First-principles data

Calculations on a calcium-ferrite-type CaCr₂O₄(001) slab (top layer O, then CaO, from the bulk band edges) with hybrid DFT (HSE06) yield an E_vac − E_VBM of 6.42 eV.
With r2SCAN+rVV10, we obtain for the (112) surface of MgBeF4 in Cmcm an E_vac − E_VBM of 9.46 eV.
With hybrid DFT (HSE06), we obtain for a rock-salt calcium telluride(110) slab (top layer half a plane of CaTe, then CaTe, from the bulk band edges) an E_vac − E_VBM of 4.99 eV.
With r2SCAN+U, we obtain for a cubic perovskite potassium manganese fluoride(100) slab in Pm3̄m, No. 221 (top layer KF, then MnF₂, from the bulk band edges) an E_vac − E_VBM of 4.50 eV.
Calculations on the (-111) surface of C11H11NO5Zn in P-1 (ending in 3 H over OH3, from the bulk band edges) with r2SCAN+rVV10 yield an E_vac − E_VBM of 6.24 eV.
Calculations on a sheet of CaS2O6 in R3 (1 layer) with DFT (r2SCAN) yield an E_vac − E_VBM of 8.56 eV.
With vdW-DF-cx, we obtain for a strontium zinc oxide(100) slab in Pna2₁, No. 33 (thickness t = 9.4 Å) an E_vac − E_VBM of 3.27 eV.
Calculations on a C₆H₁₂CaMnO₁₂(311̄) slab in C2/c, No. 15 (top layer H (out of CH₄O), then H, HO (out of HO₂), half a plane of H₂O₂, O (out of HO₂), CH₃O (out of CH₄O) and O, from the bulk band edges) with hybrid DFT (HSE06) yield an E_vac − E_VBM of 5.91 eV.
Calculations on a PbFrCO₃F(112̄0) slab in P6̄m2, No. 187 (thickness t = 5.4 Å) with N12-SX yield an E_vac − E_VBM of 6.09 eV.
With hybrid DFT (HSE06), we obtain for the (010) surface of Ge3O4 in Pbam (ending in Ge over O and O, from the bulk band edges) an E_vac − E_VBM of 5.50 eV.
Calculations on a ReZnF₆(112̄0) slab in R3̄, No. 148 (thickness t = 10.3 Å) with DFT (PBEsol) yield an E_vac − E_VBM of 5.67 eV.
With HSE06@PBE, we obtain for a freestanding sheet of tin disulfide (strained -1.2% along both in-plane axes) an E_vac − E_VBM of 7.27 eV.
With DFT (r2SCAN), we obtain for a CASN(010) slab in Cc, No. 9 an E_vac − E_VBM of 4.76 eV.
With DFT (r2SCAN), we obtain for a Zn₄MgSe₅(120) slab in I4̄, No. 82 an E_vac − E_VBM of 6.07 eV.
Calculations on a sodium hexafluorophosphate(100) slab in Fm3̄m, No. 225 with r2SCAN+rVV10 yield an E_vac − E_VBM of 9.81 eV.
With DFT (r2SCAN), we obtain for a BiInPd₂Ti₂(211) slab in I4̄2d, No. 122 (top layer Pd, then TiBi and Pd, from the bulk band edges) an E_vac − E_VBM of 4.41 eV.